Computed values

Q: What does DFT-r2SCAN give for NaCd2 in Fd-3m?
A: The calculated density is 5.66 g/cm³ and the D(EF) is 0.33 per eV per atom.

Q: What does DFT-r2SCAN give for Hf2Ni2Sn in P63/mmc?
A: The calculated density is 10.78 g/cm³, the ΔE vs. competing phases is 195 meV/atom, the cohesive energy Ec is 5.47 eV per atom and the D(EF) is 0.09 per eV per atom.

Task: estimate the r²SCAN+rVV10 result for Cs4Sn3Br12 in R3m.
Answer: calculated density 4.39 g/cm³, ΔE vs. competing phases 13 meV/atom and cohesive energy Ec 3.04 eV per atom

Q: What does DFT-r2SCAN give for CaAl2N2 in P63/mmc?
A: The calculated density is 3.16 g/cm³ and the cohesive energy Ec is 4.92 eV per atom.

Q: What does DFT-r2SCAN give for La3Te4Br in Pnma?
A: The calculated density is 6.00 g/cm³, the ΔE vs. competing phases is 79 meV/atom and the cohesive energy Ec is 4.65 eV per atom.

Task: estimate the r²SCAN+rVV10 result for Cs4Cr6S7 in P-6m2.
Answer: calculated density 4.07 g/cm³, ΔE vs. competing phases 100 meV/atom and cohesive energy Ec 3.73 eV per atom

Task: estimate the rev-vdW-DF2 result for pilsenite (Bi4Te3) in R-3m.
Answer: calculated density 8.34 g/cm³ and D(EF) 0.05 per eV per atom
In the lab, it shows a density of 8.45 g/cm³ (pilsenite).

Task: estimate the DFT-r2SCAN result for HoCuSnCl6 in P3.
Answer: calculated density 3.74 g/cm³ and ΔE vs. competing phases 41 meV/atom